Simulation summary

According to r2SCAN+rVV10, Fd-3m Si(110) on F-43m GaAs(100), fit 2 has a closest atomic contact across the interface of 2.34 Å. According to r2SCAN+rVV10, P4/mmm TiAlN2(001) [rock salt (100)] on F-43m AlSb(100) has a closest atomic contact across the interface of 2.02 Å and an interface dipole potential of -2.51 eV. According to r2SCAN+rVV10, rhombohedral B(11-20) on top of trigonal GeO2(01-11), lattice match 2 has a closest atomic contact across the interface of 1.39 Å and an interface dipole potential of -0.432 eV. According to r2SCAN+rVV10, I-42d AgGaS2(101) on Ia-3d Y3Al5O12(110) has a closest atomic contact across the interface of 1.82 Å. At the r2SCAN+rVV10 level, tetragonal BaTiO3(210) on top of trigonal Te(10-10) shows a closest atomic contact across the interface of 2.07 Å. At the r2SCAN+rVV10 level, cubic ScSe(100) on top of orthorhombic Sb2S3(101), lattice match 2 shows a closest atomic contact across the interface of 2.47 Å and an interface dipole potential of -1.71 eV. At the r2SCAN+rVV10 level, cubic NbO(110) on top of cubic Ca3BiN(110) shows a closest atomic contact across the interface of 1.86 Å and an interface dipole potential of 1.08 eV. At the r2SCAN+rVV10 level, rhombohedral KLuS2(10-14) on top of trigonal SiO2(10-10) shows a closest atomic contact across the interface of 2.00 Å. At the r2SCAN+rVV10 level, B2 HoMg(110) on top of zinc-blende AlSb(110) shows a closest atomic contact across the interface of 2.79 Å and an interface dipole potential of -0.540 eV. At the r2SCAN+rVV10 level, hexagonal Pd2Ge(10-10) on top of fluorite CaF2(111) shows a closest atomic contact across the interface of 2.37 Å and an interface dipole potential of 0.65 eV. At the r2SCAN+rVV10 level, orthorhombic Ta5B6(010) on top of orthorhombic W2C(010) shows a closest atomic contact across the interface of 1.62 Å. According to r2SCAN+rVV10, C2/c SrGa4O7(001) on Pn-3m Ag2O(110) has a closest atomic contact across the interface of 1.88 Å.